First-principles data

Crystal & Space group & Method & Bulk modulus K [GPa] \\
\hline
C$_{2}$Cr$_{4}$GeZn & P-6m2, hexagonal & DFT (r2SCAN) & 119 \\